Calculated properties

## Ti$_{4}$V$_{3}$ [P2$_{1}$/m]
r²SCAN results
energy above the convex hull: 8 meV per atom
atomization energy per atom: 4.68 eV atom⁻¹
DOS(E$_{F}$): 0.87 per eV per atom
bare electronic specific heat coefficient γ: 14.35 mJ/(mol K²)
density: 5.04 g cm⁻³

## Hf3NbB4 [Amm2]
r²SCAN results
energy above the convex hull: 23 meV per atom
atomization energy per atom: 7.08 eV atom⁻¹
DOS(E$_{F}$): 0.38 per eV per atom
bare electronic specific heat coefficient γ: 7.12 mJ/(mol K²)
density: 11.16 g cm⁻³
ΔE$_{f}$ with SOC: -0.797 eV atom⁻¹

## TlV$_{2}$Br$_{6}$ [C2/m]
r2SCAN+U+rVV10 results
energy above the convex hull: 38 meV per atom
DOS(E$_{F}$): 0.43 per eV per atom
bare electronic specific heat coefficient γ: 9.18 mJ/(mol K²)
density: 4.76 g cm⁻³
ΔE$_{f}$ with SOC: -1.027 eV atom⁻¹

## VWMoRu [F-43m]
r²SCAN results
energy above the convex hull: 90 meV per atom
atomization energy per atom: 6.23 eV atom⁻¹
DOS(E$_{F}$): 0.81 per eV per atom
bare electronic specific heat coefficient γ: 7.60 mJ/(mol K²)
density: 12.26 g cm⁻³
ΔE$_{f}$ with SOC: -0.078 eV atom⁻¹

## BaCaZn$_{17}$ [R3m]
r²SCAN results
energy above the convex hull: 63 meV per atom
atomization energy per atom: 1.70 eV atom⁻¹
DOS(E$_{F}$): 0.33 per eV per atom
bare electronic specific heat coefficient γ: 14.8 mJ/(mol K²)
density: 6.77 g cm⁻³

## Y$_{3}$Mg$_{2}$RuIr$_{2}$Zn [Amm2]
r²SCAN results
energy above the convex hull: 39 meV per atom
atomization energy per atom: 4.77 eV atom⁻¹
DOS(E$_{F}$): 0.31 per eV per atom
bare electronic specific heat coefficient γ: 6.48 mJ/(mol K²)
density: 8.06 g cm⁻³
ΔE$_{f}$ with SOC: -0.546 eV atom⁻¹

## Sc$_{4}$MgPt$_{5}$ [P4/mmm]
r²SCAN results
energy above the convex hull: 10 meV per atom
atomization energy per atom: 5.86 eV atom⁻¹
DOS(E$_{F}$): 0.46 per eV per atom
bare electronic specific heat coefficient γ: 10.8 mJ/(mol K²)
density: 11.32 g cm⁻³
ΔE$_{f}$ with SOC: -1.206 eV atom⁻¹

## ZrFeCoP$_{2}$ [I-4m2]
r²SCAN results
energy above the convex hull: 63 meV per atom
atomization energy per atom: 5.21 eV atom⁻¹
DOS(E$_{F}$): 0.48 per eV per atom
bare electronic specific heat coefficient γ: 5.65 mJ/(mol K²)
density: 6.95 g cm⁻³

## Pd6ZnAl [P4/mmm]
r²SCAN results
energy above the convex hull: 58 meV per atom
atomization energy per atom: 4.17 eV atom⁻¹
DOS(E$_{F}$): 0.88 per eV per atom
bare electronic specific heat coefficient γ: 16.64 mJ/(mol K²)
density: 10.45 g cm⁻³

## Th$_{4}$PdPt$_{3}$ [Pmm2]
r²SCAN results
energy above the convex hull: 0.0 meV per atom
atomization energy per atom: 6.79 eV atom⁻¹
DOS(E$_{F}$): 0.61 per eV per atom
bare electronic specific heat coefficient γ: 11.44 mJ/(mol K²)
density: 13.63 g cm⁻³
ΔE$_{f}$ with SOC: -1.183 eV atom⁻¹

## Ba$_{2}$InP$_{2}$ [Cmc2$_{1}$]
r2SCAN+rVV10 results
energy above the convex hull: 104 meV per atom
atomization energy per atom: 3.84 eV atom⁻¹
DOS(E$_{F}$): 0.22 per eV per atom
bare electronic specific heat coefficient γ: 2.55 mJ/(mol K²)
density: 4.71 g cm⁻³

## Ca$_{2}$ScRh$_{5}$Si$_{2}$ [P4/mbm]
r²SCAN results
energy above the convex hull: 23 meV per atom
atomization energy per atom: 5.36 eV atom⁻¹
DOS(E$_{F}$): 0.34 per eV per atom
bare electronic specific heat coefficient γ: 7.9 mJ/(mol K²)
density: 6.97 g cm⁻³

## Y$_{2}$Ir$_{2}$Zn$_{15}$ [R-3m]
r²SCAN results
energy above the convex hull: 41 meV per atom
atomization energy per atom: 2.66 eV atom⁻¹
DOS(E$_{F}$): 0.28 per eV per atom
bare electronic specific heat coefficient γ: 12.7 mJ/(mol K²)
density: 8.75 g cm⁻³
ΔE$_{f}$ with SOC: -0.314 eV atom⁻¹

## TiCu$_{4}$ZnAl$_{2}$ [P4/mmm]
r²SCAN results
energy above the convex hull: 49 meV per atom
atomization energy per atom: 3.84 eV atom⁻¹
DOS(E$_{F}$): 0.39 per eV per atom
bare electronic specific heat coefficient γ: 7.44 mJ/(mol K²)
density: 6.65 g cm⁻³

## Ag4SF2 [P2/m]
r²SCAN results
energy above the convex hull: 85 meV per atom
atomization energy per atom: 2.97 eV atom⁻¹
DOS(E$_{F}$): 0.20 per eV per atom
bare electronic specific heat coefficient γ: 3.29 mJ/(mol K²)
density: 6.74 g cm⁻³

## Sc$_{2}$Ir$_{5}$GaSi$_{2}$ [P4/mbm]
r²SCAN results
energy above the convex hull: 17 meV per atom
atomization energy per atom: 6.52 eV atom⁻¹
DOS(E$_{F}$): 0.28 per eV per atom
bare electronic specific heat coefficient γ: 6.5 mJ/(mol K²)
density: 12.94 g cm⁻³
ΔE$_{f}$ with SOC: -0.914 eV atom⁻¹

## ScZrSn$_{2}$ [P2/c]
r²SCAN results
energy above the convex hull: 55 meV per atom
atomization energy per atom: 4.65 eV atom⁻¹
DOS(E$_{F}$): 0.30 per eV per atom
bare electronic specific heat coefficient γ: 2.84 mJ/(mol K²)
density: 6.63 g cm⁻³
ΔE$_{f}$ with SOC: -0.593 eV atom⁻¹

## Nb5Pt4Zn [P4/mmm]
r²SCAN results
energy above the convex hull: 36 meV per atom
atomization energy per atom: 6.22 eV atom⁻¹
DOS(E$_{F}$): 0.52 per eV per atom
bare electronic specific heat coefficient γ: 12.3 mJ/(mol K²)
density: 13.53 g cm⁻³
ΔE$_{f}$ with SOC: -0.582 eV atom⁻¹

## Ca2CuAu3Ge4 [P-4m2]
r²SCAN results
energy above the convex hull: 58 meV per atom
atomization energy per atom: 3.81 eV atom⁻¹
DOS(E$_{F}$): 0.33 per eV per atom
bare electronic specific heat coefficient γ: 7.9 mJ/(mol K²)
density: 8.61 g cm⁻³
ΔE$_{f}$ with SOC: -0.447 eV atom⁻¹

## Y2Ir3Cu [R-3m]
r²SCAN results
energy above the convex hull: 18 meV per atom
atomization energy per atom: 6.30 eV atom⁻¹
DOS(E$_{F}$): 0.70 per eV per atom
bare electronic specific heat coefficient γ: 9.96 mJ/(mol K²)
density: 13.04 g cm⁻³
ΔE$_{f}$ with SOC: -0.724 eV atom⁻¹

## La$_{3}$MgSn$_{12}$ [P4/mmm]
r²SCAN results
energy above the convex hull: 56 meV per atom
atomization energy per atom: 3.68 eV atom⁻¹
DOS(E$_{F}$): 0.54 per eV per atom
bare electronic specific heat coefficient γ: 20.3 mJ/(mol K²)
density: 7.14 g cm⁻³
ΔE$_{f}$ with SOC: -0.388 eV atom⁻¹

## BaSr$_{2}$Mg$_{2}$In$_{2}$ [R-3m]
r²SCAN results
energy above the convex hull: 39 meV per atom
atomization energy per atom: 2.33 eV atom⁻¹
DOS(E$_{F}$): 0.31 per eV per atom
bare electronic specific heat coefficient γ: 5.18 mJ/(mol K²)
density: 3.87 g cm⁻³

## Zr$_{4}$N$_{5}$ [I4/m]
r²SCAN results
energy above the convex hull: 56 meV per atom
atomization energy per atom: 6.98 eV atom⁻¹
DOS(E$_{F}$): 0.19 per eV per atom
bare electronic specific heat coefficient γ: 4.05 mJ/(mol K²)
density: 6.15 g cm⁻³

## Sc2Ti2SbAs [I4mm]
r²SCAN results
energy above the convex hull: 33 meV per atom
atomization energy per atom: 4.74 eV atom⁻¹
DOS(E$_{F}$): 0.56 per eV per atom
bare electronic specific heat coefficient γ: 7.86 mJ/(mol K²)
density: 5.43 g cm⁻³
ΔE$_{f}$ with SOC: -0.935 eV atom⁻¹

## La$_{2}$CoAl$_{8}$ [P4/mmm]
r²SCAN results
energy above the convex hull: 150 meV per atom
atomization energy per atom: 4.08 eV atom⁻¹
DOS(E$_{F}$): 0.32 per eV per atom
bare electronic specific heat coefficient γ: 8.1 mJ/(mol K²)
density: 4.24 g cm⁻³

## SrSc4Pt5 [P4/mmm]
r²SCAN results
energy above the convex hull: 13 meV per atom
atomization energy per atom: 5.85 eV atom⁻¹
DOS(E$_{F}$): 0.48 per eV per atom
bare electronic specific heat coefficient γ: 11.4 mJ/(mol K²)
density: 10.9 g cm⁻³
ΔE$_{f}$ with SOC: -1.190 eV atom⁻¹

## U2Tc3Si5 [P4/mnc]
r²SCAN results
energy above the convex hull: 0.0 meV per atom
atomization energy per atom: 5.91 eV atom⁻¹
DOS(E$_{F}$): 0.69 per eV per atom
bare electronic specific heat coefficient γ: 16.2 mJ/(mol K²)
density: 9.18 g cm⁻³
ΔE$_{f}$ with SOC: -0.617 eV atom⁻¹

## Ni$_{2}$CuAl [Cmmm]
r²SCAN results
energy above the convex hull: 46 meV per atom
atomization energy per atom: 4.54 eV atom⁻¹
DOS(E$_{F}$): 0.36 per eV per atom
bare electronic specific heat coefficient γ: 3.36 mJ/(mol K²)
density: 7.65 g cm⁻³

## YRu$_{3}$Si$_{7}$ [R-3c]
r²SCAN results
energy above the convex hull: 107 meV per atom
atomization energy per atom: 5.60 eV atom⁻¹
DOS(E$_{F}$): 0.47 per eV per atom
bare electronic specific heat coefficient γ: 12.1 mJ/(mol K²)
density: 5.90 g cm⁻³

## HfNi$_{5}$B$_{2}$ [Immm]
r²SCAN results
energy above the convex hull: 44 meV per atom
atomization energy per atom: 5.71 eV atom⁻¹
DOS(E$_{F}$): 0.39 per eV per atom
bare electronic specific heat coefficient γ: 7.28 mJ/(mol K²)
density: 9.93 g cm⁻³
ΔE$_{f}$ with SOC: -0.458 eV atom⁻¹

## CoRh$_{2}$Ir [I4/mmm]
r²SCAN results
energy above the convex hull: 41 meV per atom
atomization energy per atom: 5.67 eV atom⁻¹
DOS(E$_{F}$): 0.89 per eV per atom
bare electronic specific heat coefficient γ: 8.36 mJ/(mol K²)
density: 14.3 g cm⁻³
ΔE$_{f}$ with SOC: 0.009 eV atom⁻¹

## Sr$_{3}$Ca$_{5}$Mn$_{8}$O$_{23}$ [Pm]
r2SCAN+U results
energy above the convex hull: 50 meV per atom
DOS(E$_{F}$): 0.06 per eV per atom
bare electronic specific heat coefficient γ: 5.5 mJ/(mol K²)
density: 4.88 g cm⁻³